Calculated properties

Compound	Symmetry	expt.	Functional	Remark	Enthalpy of formation [eV/atom]
USr2Na2S6	C2/m, monoclinic	-	r²SCAN+rVV10	-	-1.77
PbTiO3	R-3c	PbTiO3 (macedonite, P4mm): formation enthalpy = -1198.7 kJ/mol (298.15 K)	r2SCAN meta-GGA	-	-2.52
Mg$_{18}$Hg$_{17}$ZnS$_{36}$	#5	-	r²SCANh	-	-0.97
RbAsS3	Immm, orthorhombic	-	r²SCAN+rVV10	-	-0.59
Pb$_3$As$_4$	#215	-	r2SCAN meta-GGA	-	0.14
Sr2Ni15Zn2	R-3m	-	r2SCAN meta-GGA	-	-0.02
Ti$_4$Au$_2$SiN$_2$	#194	-	r2SCAN meta-GGA	-	-1.14
rocksalt cobaltous oxide	#225	formation enthalpy = -239.3 kJ/mol (cubic, 298 K)	PBE+U	-	-1.18
Ca$_2$SnGeS$_4$	#10	-	GGA-PBEsol	-	-1.23
Y2Ge2O7	C2/m	-	DFT-LDA	doubtful: it includes the strain energy of another functional's geometry	-2.92
LaCu2O4	C2/c	-	HSE06 hybrid DFT	-	-1.68
AsTe$_3$	#166	-	r²SCAN+rVV10	-	0.09
Pt$_8$Sn	#139	-	r2SCAN meta-GGA	-	-0.17
Zr3Ir2AgAl3	P-62m	-	DFT-LDA	doubtful: it includes the strain energy of another functional's geometry	-0.71
LaYS$_4$	#4	-	rev-vdW-DF2	-	-1.95
ZrTiAl$_2$	#123	-	r2SCAN meta-GGA	-	-0.43
Sc$_3$OsC$_4$	#71	-	GGA-PBEsol	-	-0.51
Rb$_5$AuF$_8$	#82	-	r2SCAN meta-GGA	-	-2.43
Mg$_2$Ag$_3$Al$_2$	#12	-	r2SCAN meta-GGA	-	-0.08
AgB2S4O16	P-1	-	r2SCAN meta-GGA	-	-1.46
Sb$_2$As	#164	-	r²SCAN+rVV10	-	0.08
Ag$_3$CrF$_6$	#167	-	r²SCAN+U	-	-1.92
Mg3Cd	P63/mmc	formation enthalpy = -22.6 kJ/mol for Mg3Cd (DO19)	vdW-DF-cx	-	-0.07
ScCrF$_5$	#62	-	r²SCAN+U	-	-3.57
Mg$_7$Hg$_{24}$MoNSe$_{31}$	#160	-	r²SCAN+rVV10	-	-0.44
luberoite (Pt$_5$Se$_4$)	-	formation enthalpy = -63.4 kcal/mol, or -0.305 eV/atom (298 K)	rev-vdW-DF2	-	-0.29
Zn$_3$MgO	#221	-	HSE06 hybrid DFT	-	-0.08
SrScF$_5$	#71	-	r2SCAN meta-GGA	-	-4.21
BaYCuSe$_3$	#11	-	AM05	doubtful: it includes the strain energy of another functional's geometry	-1.55
AuCo$_4$NiSn$_2$	#38	-	r2SCAN meta-GGA	doubtful: it includes the strain energy of another functional's geometry	0.19
cerium tetraboride	#127	-	r2SCAN meta-GGA	-	-0.67
TaW$_2$Ge	#129	-	r2SCAN meta-GGA	-	-0.06